DFT results

[PET-OMat-S (machine-learned potential)] tetragonal CaCuP2Pd [I-4m2, #119]: volume of the unit cell (10 atoms) = 163.6 Å³, volume per atom = 16.36 Å³
[DFT-r2SCAN] tetragonal KLiTe [P4/nmm, #129]: volume of the unit cell (6 atoms) = 180.4 Å³, volume per atom = 30.06 Å³
[r2SCAN+rVV10] NiAs-type CrS [P63/mmc]: volume of the unit cell (4 atoms) = 62.96 Å³
[optPBE-vdW] SiGeSb [P-3m1]: volume of the unit cell (6 atoms) = 184.2 Å³
[DFT-r2SCAN] perovskite KMgF3 [Pm-3m]: volume of the unit cell = 62.60 Å³, number of formula units Z = 1
[DFT-PBE] tetragonal PtSn3Sr [I4mm, #107]: volume of the unit cell = 270.1 Å³, number of formula units Z = 2
[DFT-HSE06] LiCaBr3 [R3c]: volume of the unit cell (hexagonal axes, 30 atoms) = 847.7 Å³
[r2SCAN+rVV10] tetragonal CaCs2O7Ta2 [I4/mmm, #139]: volume of the unit cell = 376.3 Å³, number of formula units Z = 2
[DFT-r2SCAN] tetragonal Ge2KRh2 [I4/mmm, #139]: volume of the unit cell (10 atoms) = 203.0 Å³
[DFT-r2SCAN] Ir2InP [Pmmn]: volume of the unit cell (8 atoms) = 133.0 Å³, volume per atom = 16.63 Å³
[DFT (LDA)] zinc-blende CuCl [F-43m]: volume of the unit cell = 142.9 Å³, number of atoms in the cell = 8, volume per atom = 17.86 Å³
[OFR2] monoclinic AgAuPd3Sn [Pm, #6]: volume of the unit cell (6 atoms) = 97.35 Å³